DFT (r2SCAN) gives K3Sr(BO3)2 in P-3m1 a luminous transmittance T_lum for a 10 nm thin film of 100 %, a spectral extent of optical hyperbolicity of 0.25 eV and an average interband contribution to Im(ε) in the 800–2500 nm range of 0.94.
r²SCAN shifted to the HSE06 gap predicts that wurtz-stannite copper cadmium tin sulfide has a calculated absorption onset energy minus bandgap of 0.03 eV, a lowest photon energy with direct absorption coefficient α_dir ≥ 10 μm⁻¹ of 2.24 eV, an α_direct at λ = 589 nm of 8.7 per μm and a maximum theoretical PV efficiency for a 0.5-micrometer-thick absorber (direct absorption only) of 32.3 %.
r²SCAN+rVV10 with HSE06 band edges predicts that Si on N's site in C17H16N2 in P-1 (site 2i at 0.17 0.87 0.19, in equilibrium with the phases into which the crystal would decompose) has a formation energy at the VBM for charge state +1 of 4.08 eV, a formation energy at the VBM for charge state 0 of 4.62 eV and a formation energy at the VBM for charge state -1 of 6.97 eV.
hybrid DFT (HSE06) gives the cesium silver calcium chloride Cs2AgCaCl6 in P4/mmm a size of the largest magnetic moment inside any silver atomic sphere of 0.39 μ_B and a size of the largest magnetic moment inside any chlorine atomic sphere of 0.17 μ_B.
DFT (r2SCAN) predicts that SrLaMgRuO6 in Pc (temp. 600 K) has a phonon thermal conductivity along the a axis of 2.0 W/m·K, a κ_lat (b axis) of 1.8 W/m·K and a c-axis phonon thermal conductivity kph of 2.1 W/m·K.
DFT (r2SCAN) predicts that 4H-zinc selenide in P63mc has a 3d orbital population per Zn atom (occupied states) of 10, an occupied Zn 3d band centre relative to the VBM of -6.42 eV, a 4p orbital population per Se atom (occupied states) of 5.2 and an occupied Se 4p band centre relative to the VBM of -2.49 eV.
hybrid DFT (HSE06) predicts that the potassium barium plutonium oxide K3Ba2PuO6 in C2/m has a calculated direct band gap of 3.12 eV.
DFT (r2SCAN) predicts that NiPd2Bi4 in C2/m has a 6p orbital population per Bi atom (occupied states) of 3.2 and an occupied Bi 6p band center relative to the Fermi level of -3.12 eV.
DFT (r2SCAN) gives the Zr-Ir compound ZrIr in P21/m a (ρλ)_max (worst transport axis) of 19.7 ×10⁻¹⁶ Ω m².
DFT (r2SCAN) gives Sr2Cu4SbAs3 in P-4m2 a bare conduction-electron plasma energy Ep of 4.51 eV, a lowest unscreened intraband plasma energy over electric-field directions of 1.90 eV, a lowest plasmon energy ħω_pl of 14.17 eV, a solar absorptance at zero transmittance of 50 %, a luminous transmittance T_lum for a 10 nm thin film of 46 % and a spectral extent of optical hyperbolicity of 0.67 eV.
r²SCAN+rVV10 with HSE06 band edges predicts that Fm-3m LiBr(100) on P-4m2 Ga2AsP(100) [zincblende (110)], fit 2 has a valence band offset ΔEv (positive if lower in the substrate) of -2.47 eV and a conduction band offset ΔEc (positive if lower in the substrate) of 1.90 eV.
r²SCAN with HSE06 band edges predicts that substitutional Cl on the O site in Zn2SnO4 (zinc orthostannate) in Cmmm (at (0.25, 0, 0), Wyckoff 4g, synthesis conditions most conducive to this defect) (remark: further charges may be stable) has a formation energy at the VBM for charge state 0 of 1.60 eV.
DFT (r2SCAN) predicts that the Ca-In-Sn compound CaIn12Sn6 in R-3 has an avg. Bader charge (Ca) of 1.31 e, an avg. Bader charge (In) of 0.05 e and an avg. Bader charge (Sn) of -0.31 e.
DFT (r2SCAN) gives LuMgPO in R-3m a ΔEf of -2.16 eV per atom.
DFT (r2SCAN) predicts that the yttrium magnesium indium nitride Y2MgInN in P4/mmm has a N(EF) of 0.065 per eV per atom.
DFT (r2SCAN) predicts that Ca6Cr2N6H in R-3 has a conduction-band density-of-states effective mass of 3.5 m0, an effective DOS Nc (T = 300 K) of 1.6e+20 per cm³, an energy separation to the next conduction band of the same spin of 0.02 eV, a valence-band hole effective mass of 7.0 m0, a mdh* of 7.4 m0 and an effective density of states in the valence band at 300 K of 5e+20 per cm³.
hybrid DFT (HSE06) gives substitutional N on the Te site complexed with substitutional N on the Te site in ZnTe (zinc telluride) (remark: a lower state of N_Te–N_Te(-1) may be missing) a pairing energy (energy released on pairing) for neutral pair from neutral constituents of -0.12 eV.
r²SCAN+rVV10 gives Ca2PdSb2 in C2/m an average interband contribution to Im(ε) in the 800–2500 nm range of 14.
r²SCAN+U+rVV10 predicts that Na2HgMnBr6 in R3 has a net magnetization of 0.00 μB per atom.
hybrid DFT (HSE06) gives the (100) surface of Sc5CO5 in C2/m (4.7 Å film) a near-Fermi-level density of states (DOS, window half-width ≈ 0.2 eV) of 0.168 states/eV per atom.
DFT-LDA predicts that SnBr2I2 in C2/c (under an applied pressure of 1.5 GPa) has a wavenumber of the lowest-lying optical phonon at the Brillouin zone centre (negative if imaginary) of 26.03 cm⁻¹.
DFT (r2SCAN) gives the Ta-Mo-Au compound Ta6Mo5Au in Immm an ε2 at 3 eV excluding the intraband (Drude) term of 19 and an ε2 at 5 eV excluding the intraband (Drude) term of 16.
DFT (r2SCAN) predicts that substitutional Ta on the Mo site in SrMoO4 (strontium molybdate) in P21/c (1 in every 4 substituted) has a substitutional energy of 0.31 eV.
DFT (r2SCAN) predicts that the CoSi3P3 (100) surface in P21 (terminated by Si over 2 P, Si and Si) has a workfunction of 5.06 eV.
DFT (r2SCAN) gives the Nb-V-Mn compound NbVMn in Amm2 a (ρλ)_max (worst transport axis) of 35.1 ×10⁻¹⁶ Ω m².
DFT (r2SCAN) gives the Sc-Rh compound Sc3Rh5 in Cmmm an elastic constant C44 of 87.5 GPa, an elastic constant C55 of 68.1 GPa and an elastic constant C66 of 84.3 GPa.
hybrid DFT (HSE06) predicts that Ta on the Li site in lithium tantalum oxide LiTa3O8 in C2/c has a transition level (+4/+3) above Ev of 4.09 eV, a transition level (+4/+3) below Ec of 0.85 eV, a triple donor level (+3/+2) above Ev of 4.21 eV and a triple donor level (+3/+2) below Ec of 0.73 eV.
r²SCAN+rVV10 predicts that Fm-3m CaTe(100) on Fd-3m Si(110), fit 4 has a work of separation per unit area of 0.798 J/m2, a closest atomic contact across the interface of 2.78 Å and an interface dipole barrier of -2.04 eV.
PET-OMat-S (machine-learned potential) gives the Mg-Cu-Ag compound Mg6CuAg in I4/mmm a polycrystalline shear modulus in the Voigt-Reuss-Hill approximation of 22.48 GPa, an isotropic Young's modulus in the Voigt–Reuss–Hill (VRH) scheme of 57.56 GPa, a second-order elastic constant C11 of 86.92 GPa, a second-order elastic constant C12 of 15.23 GPa, a second-order elastic constant C13 of 38.20 GPa and a second-order elastic constant C33 of 44.71 GPa.
r²SCANh predicts that orthorhombic chromium arsenide has an isotropic shear modulus of 67.4 GPa, an isotropic Young's modulus of 166 GPa, a Poisson coefficient ν in the isotropic approximation of 0.232, a second-order elastic constant C11 of 184 GPa, a second-order elastic constant C12 of 70.5 GPa and a second-order elastic constant C13 of 70.2 GPa.
DFT (r2SCAN) gives the Ni-Au-Ga compound Ni2AuGa2 in P4/mbm a L* of 79, an a* value of -1, a CIELAB b* of 3 and a CIELAB chroma C* of 3.
r²SCAN+rVV10 shifted to the HSE06 gap predicts that C24H38N4NiO4P2S4 in P-1 has a refractive index in the long-wavelength limit of 1.77, an ion-clamped dielectric constant of 3.13, a refractive index at a wavelength of 589 nm of 1.82, a long-wavelength Δn of 0.281, a double refraction for 589 nm light of 0.415 and a lowest photon energy with direct absorption coefficient α_dir ≥ 1 μm⁻¹ of 1.98 eV.